DFT results

Q: What does r2SCAN+rVV10 give for Tl<sub>3</sub>InCr<sub>2</sub>Se<sub>6</sub> (C2/m, #12)?
A: The absolute local spin moment on Cr including SOC is 2.97 Bohr magnetons and the total spin moment (SOC included) is 6.00 μB per formula unit.

Q: What does r²SCAN give for AgAlSiS4 (I-4)?
A: The Si–S nearest-neighbor distance is 2.13 Å, the Al–S nearest-neighbor distance is 2.27 Å and the Ag–S nearest-neighbor distance is 2.55 Å.